Computed values

| crystal | space group | method | absolute value of the spin moment μ_S at the Fe site (SOC included) [μ_B] |
|---|---|---|---|
| Fe₂GeTa | Fm-3m | r²SCAN | 1.59 |